DFT results

Task: estimate the PET-OMat-S (machine-learned potential) result for MgY2Ag (110) [P4/mmm] (t_film = 7.8 Å).
Answer: surface formation energy 0.9 J m-2

Task: estimate the DFT-r2SCAN result for V2Co2Zn [P4/mbm] (remark: The state that began with all its spins parallel has lost its moments, and lies 11 meV per spin above this order in r2SCAN, which is far less than parallel spins do in the model. So its spins don't follow the model, and none of these values can be relied on).
Answer: magnon band width 205 meV and slowest spin-wave velocity vsw 31 km/s

Task: estimate the DFT-PBEsol result for BaAs [P-62m] (remark: doubtful: the gap is so narrow that the bands may be inverted).
Answer: direction-averaged hole mass mh (harmonic mean) 0.652 m₀

Task: estimate the DFT-r2SCAN result for NaPa2UO8 [F222].
Answer: average Bader volume per Na atom 7.4 Å³, average Bader volume per Pa atom 15.0 Å³, average Bader volume per U atom 14.9 Å³ and average Bader volume per O atom 12.7 Å³

Task: estimate the DFT-PBEsol result for Ge substituting for Bi (site 2 of 2) in BaBiO3 [R3] (1 in 8).
Answer: net spin magnetization integrated over the cell 1 μB and largest single-site spin moment (m_max) 0.126 μB

Task: estimate the DFT-r2SCAN result for wurtzite-derived Mg2SbN3 [Cmc21] (at 600 kelvin).
Answer: lattice contribution to the thermal conductivity along a within one grain of size 100 nm 7.6 W/mK, lattice thermal conductivity κL of an individual 100 nm crystallite along the b axis 8.3 W/mK and c-axis κph within one 100 nm crystallite 12 W/mK

Task: estimate the DFT-r2SCAN result for Nb8O3(PO4)(P2O7)7 [P1].
Answer: net magnetic moment μ 0.0 Bohr magnetons per atom

Task: estimate the WC result for Ta3Rh5 [Cmmm] ((001) plane strained biaxially by +1.6%, remaining dimensions unchanged).
Answer: density of states within about 0.2 eV of the Fermi energy 0.803 states/eV per atom